First-principles data

hybrid DFT (HSE06) predicts that monoclinic Ti3TeO8 [P2/c] has a magnetic moment per formula unit of 0.00 μB.
DFT (r2SCAN) predicts that tetragonal TiVAl6 [P4/mmm] has a magnetic moment per formula unit of 0.00 μB.
HSE06+D3 predicts that trigonal GeSb4Te6S [P-3m1] has a magnetic moment per formula unit of 0.00 μB.
hybrid DFT (HSE06) predicts that orthorhombic Mo3O8 [Cmmm] has a magnetic moment per formula unit of 0.00 μB.
DFT (r2SCAN) predicts that tetragonal ZnAl2SnP4 [I-42m] has a magnetic moment per formula unit of 0.00 μB.
DFT (PBEsol) predicts that orthorhombic Mn4Fe3NiGe4 [Imm2] (remark: another spin order may be lower) has a magnetic moment per formula unit of 11.47 μB.
DFT (r2SCAN) predicts that monoclinic lanthanum(III) phosphate [P21/c] has a magnetic moment per formula unit of 0.00 μB.
DFT (r2SCAN) gives monoclinic BaSn2AsN [Pc] a magnetic moment per formula unit of 0.00 μB.
DFT (r2SCAN) gives orthorhombic BaRuO4 [Pna21] a magnetic moment per formula unit of 0.00 μB.
DFT (PBE) predicts that TaNbV2Ni2 [Amm2] has a magnetic moment per formula unit of 0.00 μB.
DFT (r2SCAN) gives orthorhombic V2Cr2C3 [Cmcm] (remark: the magnetic order is undecided) a magnetic moment per formula unit of 0.00 μB.
DFT (PBE) predicts that tetragonal Li6CoO4 [P42/nmc] (remark: other calculations of this phase find no net moment) has a magnetic moment per formula unit of 3.00 μB.
LAK gives MnB2VO6 [R-3] (remark: other calculations of this phase find no net moment) a magnetic moment per formula unit of 6.0 μB.
MS1 gives Hf2SnVSe8 [P3m1] (remark: another spin order may be lower) a magnetic moment per formula unit of 1.05 μB.
r2SCAN+U gives LiMgVF6 [P42nm] (remark: the magnetic order is undecided) a magnetic moment per formula unit of 2.00 μB.
DFT (PBE) gives orthorhombic Fe2PtCo [Pmmm] (remark: another spin order may be lower) a magnetic moment per formula unit of 7.63 μB.
DFT (PBEsol) predicts that hexagonal Ti3Cu2In3 [P-62m] has a magnetic moment per formula unit of 0.06 μB.
DFT (r2SCAN) gives anti-Ruddlesden–Popper Ca4As2O a magnetic moment per formula unit of 0.00 μB.
r2SCAN+rVV10 predicts that triclinic C8H7CoN3O2S2 [P-1] has a magnetic moment per formula unit of 0.00 μB.
DFT (r2SCAN) predicts that ScTa2C3 [P-3m1] has a magnetic moment per formula unit of 0.00 μB.
r2SCANh gives Mg4TiSiO8 [Pmn21] a magnetic moment per formula unit of 0.00 μB.
DFT (r2SCAN) predicts that Re20Zn3Al7 [P4/mmm] has a magnetic moment per formula unit of 0.00 μB.
DFT (r2SCAN) predicts that hexagonal Gd3CuSnS7 [P63] has a magnetic moment per formula unit of 7.00 μB.
r2SCAN+rVV10 predicts that monoclinic Tl2Ag2TeS [P21/m] has a magnetic moment per formula unit of 0.00 μB.
DFT (r2SCAN) predicts that orthorhombic Na2MgPb [Cmcm] has a magnetic moment per formula unit of 0.00 μB.
r2SCAN+rVV10 gives orthorhombic dicalcium stannate [Pbam] a magnetic moment per formula unit of 0.00 μB.
rev-vdW-DF2 predicts that YTe3 [Cmcm] has a magnetic moment per formula unit of 0.00 μB.
r2SCAN+U gives MnV2O6 [I-42d] a magnetic moment per formula unit of 0.00 μB.
DFT (r2SCAN) gives orthorhombic Pt11Ge6 [Imm2] a magnetic moment per formula unit of 0.00 μB.
DFT (r2SCAN) predicts that monoclinic NaYBr4 [P2/c] has a magnetic moment per formula unit of 0.00 μB.
DFT (r2SCAN) predicts that monoclinic FrIrF6 [C2/m] has a magnetic moment per formula unit of 0.00 μB.
DFT (PBEsol) predicts that Co8GeN [P-42m] (remark: doubtful; another spin order may be lower) has a magnetic moment per formula unit of 7.96 μB.